Computed values

Compound  Symmetry  Theory  Remark  Total magnetization [μB per formula unit]
cubic AgTe3  Im-3m  r²SCAN  -  0.00
HfMo2O8  P-31c  r²SCAN+U  -  0.00
tetragonal HgGe5Si2As2  I-4m2  r²SCAN  -  0.00
rhombohedral NaTcF6  R-3  r²SCAN  -  2.0
monoclinic Cu3ZnBeO5  Cm  r²SCAN+U  -  0.00
orthorhombic Ti4GeN2  Cmcm  r²SCAN  -  0.00
hexagonal potassium lithium sulphate  -  r²SCAN0  -  0.00
monoclinic Bi2RhS4Cl  C2/m  r²SCAN+rVV10  -  0.00
rhombohedral Cu2NiTi3S8  R-3m  LDA  -  0.00
monoclinic MnSb2S4  C2/m  r²SCAN  -  0.00
orthorhombic PtSnSe  Pca21  r²SCAN  -  0.00
monoclinic Hf3ZrO8  P2  r²SCAN  -  0.00
hexagonal BaAgAu  P-6m2  r²SCAN  -  0.00
half-Heusler ZrPdGe  -  HSE06  -  0.00
orthorhombic Y3Mn4Sn4  Immm  HSEsol  another spin order may be lower  16.46
orthorhombic MnCu3  Cmmm  PBE  not the ground state  3.53
monoclinic Cu2In2SiS6  Cc  r²SCANh  -  0.00
triclinic CoMoCl5  P-1  r²SCAN+rVV10  -  6.00
cubic V6CoSi  Pm-3  r²SCAN  -  0.00
tetragonal Ti2NbZn3  P4/mmm  r²SCAN  -  0.00
half-Heusler NbCoSn  -  r²SCAN  -  0.00
orthorhombic Fe6Pd5Ni  Immm  r²SCAN  -  20.95
Cs4BiVCl12  P-3m1  r²SCAN  -  0.4
cubic La4IrAg  F-43m  r²SCAN  -  0.00
KCo2Se2  I4/mmm  r²SCAN  doubtful: it relaxed to a cell whose proportions differ from the given one's by over 8%; other calculations of this phase find no net moment  4.96
monoclinic MnCoO4  P21  optB88-vdW  doubtful; another spin order may be lower  2.00
monoclinic NbVO4  P21/c  r²SCAN+U  -  0.00
orthorhombic silicon(II) chloride (SiCl2)  Cmcm  r²SCAN+D4  -  0.00
monoclinic Tl3CdFe2F9  C2  r²SCAN+U  -  0.00
hexagonal Y3MnAl3Ge2  P-62m  PBEsol  not the ground state  1.61
tetragonal Rb2CaV4O12  I-4  PBE+U  -  0.00
tetragonal NaSrBiO4  P4122  HSE06  -  0.00